Compound	Symmetry	Method	Maximum atomic magnetic moment μ_max [μ_B]	Magnetisation μ_0M [T]	Energy change from FM to the most stable non-FM ordering [meV per magnetic atom]
Y2CoTiO6	P21/m	r2SCAN+U	2.56	0.00	-13